With DFT (r2SCAN), we obtain for AgPdF₄ [I4/mcm, No. 140] an average Bader charge of Ag of 0.98 e, an average Bader charge of Pd of 1.52 e and an average Bader charge of F of -0.62 e.

With DFT (r2SCAN), we obtain for a neutral Zn vacancy in Ca2MgZn5 [Cmcm] (site 4c at 0 0.39 0.25, Zn-rich) (remark: ends as Mg on Zn's site beside a vacancy of Mg) an unrelaxed defect formation energy of 1.21 eV.

With hybrid DFT (HSE06), we obtain for B on Be's site next to B on Be's site in wurtzite BeO [P63mc] (remark: shallow levels aren't counted) a max. stable charge state of 2 e.

Calculations on SmPu₂O₆ [P3̄m1, No. 164] with DFT (r2SCAN) (remark: One compound that might be among its lowest competing phases, SmPu9O20 (structure by analogy, space group P-1, with 30 atoms in its primitive cell), went uncalculated, so the energy above the hull may be too low) yield an energy above the ground-state hull of 21 meV atom⁻¹.